According to DFT (r2SCAN), zinc-blende BeSe in F-43m has an energy above hull (E_hull) of 0.0 meV per atom, a cohesive energy of 4.10 eV/atom and a D_calc of 4.25 g/cm^3. Experiment gives it a cohesive energy of 725 kJ/mol (heats of formation) and a density of 4.315 g/cm³ (sphalerite).
According to r2SCAN+U, Li3Co3(PO4)4 in P1 has an energy above hull (E_hull) of 43 meV per atom and a D_calc of 3.26 g/cm^3.